First-principles data

[HISS] monoclinic Ga2SSeTe(010) slab in #8, slab thickness = 3.9 Å: surface electron affinity χ = 3.18 eV
[HSE06] tetragonal BaZrN2(101) slab in #129, Ba-terminated, with N beneath, from the bulk band edges: surface electron affinity χ = 0.93 eV
[r2SCAN] rhombohedral BiScO3 (bismuth scandium oxide) in #161, (10-10)-oriented surface, O-terminated, with O and BiSc beneath, from the bulk band edges: surface electron affinity χ = 2.40 eV
[HSE06] rhombohedral CaGa2As2O7(10-14) slab in #155, O-terminated, with Ga, O and O beneath, from the bulk band edges: surface electron affinity χ = 1.55 eV
[rev-vdW-DF2] tetragonal SrHN(110) slab in #107, slab thickness = 10.6 Å: surface electron affinity χ = 1.86 eV
[r2SCAN] Ba2SrTeO6 in R-3, (0001) surface, ending in half a plane of Sr over Ba, from the bulk band edges: surface electron affinity χ = -0.87 eV
[r2SCAN] Li2BeSiO4 in Pc, (010) surface, ending in O over LiBe, O and O, from the bulk band edges: surface electron affinity χ = 0.15 eV
[HSE06] trigonal SrMgCoF6(10-12) slab in #163, terminated by 2 F, with 2 F and MgCo beneath, from the bulk band edges: surface electron affinity χ = 1.96 eV